Q: What does r2SCAN+rVV10 give for melt-quenched amorphous Al-Sn-In-Ga-O (cation ratio Al:Sn:In:Ga = 40:30:20:10) (remark: a learned potential made the glass)?
A: The density d is 5.41 g/cc.

Task: estimate the r2SCAN+rVV10 result for Cs5H4Br (C2/m).
Answer: formation energy relative to the convex hull 31 meV per atom, E_coh per atom 2.09 eV/atom and ρ_calc 3.60 g/cc